Cr3N2 in I4/mmm by r2SCAN+rVV10 -> ρ_calc 6.20 g/cm3, signed distance to the hull of all other phases (positive above) 87 meV/atom, cohesion energy 4.83 eV atom⁻¹, DOS at EF 0.10 per eV per atom
W3Se2S4 in P-6m2, No. 187 by HSE -> electronic dielectric constant 10.2, refraction index 3.19, birefringence 1.385, optical reflectivity at photon energies below Eg 0.274, electronic part of the polarisability (αel) 31.6 Å³ per formula unit
ScInO3 in Pnma, No. 62, electrons by r2SCAN + SOC -> Seebeck coefficient at 300 K and a carrier concentration of 1e+18 cm⁻³ -388 uV/K, Seebeck coefficient at 300 K and a carrier concentration of 1e+19 cm⁻³ -199 uV/K, Seebeck coefficient at 300 K and a carrier concentration of 1e+20 cm⁻³ -62 uV/K
Ni2Fe2Co2Pd in Pm, No. 6 by SevenNet-l3i5 (machine-learned potential) -> speed of sound (shear waves, polycrystal) 2.608 km s⁻¹, Debye temperature from elastic constants 377.7 K
HoCr2Al20 in Fd-3m, No. 227 by r²SCAN -> Fermi-level DOS projected onto Ho 5d orbitals (per eV per Ho atom) 0.54, Fermi-level DOS projected onto Cr 3d orbitals (per eV per Cr atom) 0.95, Fermi-level DOS projected onto Al 3p orbitals (per eV per Al atom) 0.22
Mg3Zn4Al2 in C2/m by r²SCAN -> ΔHf 0.0 eV atom⁻¹
LaYCo2C2 in P-4m2, No. 115 by r²SCAN -> largest local moment 1.29 μ_B, volume magnetization μ0M 0.00 T, abs(P(EF)) 0.00 %, energy gain of the FM state over the most stable alternative spin configuration -74.8 meV per magnetic atom
ordered Sb2Se2Te0.5S0.5 in P2/m, No. 10 by rev-vdW-DF2 (remark: without LO-TO splitting) -> highest Γ-point phonon frequency 196 cm^-1
CuTa2O6 in P-1 by r²SCAN -> centroid of the Cu-projected phonon DOS 197 cm^-1, centroid of the Ta-projected phonon DOS 187 cm^-1, centroid of the O-projected phonon DOS 470 cm^-1
Cs2SrCd2S4 in C2/m, No. 12 by r2SCAN + SOC -> SOC-induced valence-band spin splitting 0.00 meV, k-linear spin-splitting coefficient of the valence band 0.00 eV Å, conduction-band spin splitting 0.00 meV, CB spin-splitting coefficient α 0.00 eV Å
Mn2NiIr in I-4m2, 193Ir Mössbauer spectrum by r²SCAN -> Ir Mössbauer shift δ (w.r.t. Ir metal) 0.98 mm/s
Y5In3S in P63/mcm, No. 193 by r²SCAN -> n(Y 4d) per atom summed over filled states 1.9, normalized first moment of the occupied Y 4d projected density of states about EF -1.89 eV, n(In 5s) per atom summed over filled states 1.2, normalized first moment of the occupied In 5s projected density of states about EF -5.39 eV, n(In 5p) per atom summed over filled states 2.5, normalized first moment of the occupied In 5p projected density of states about EF -1.33 eV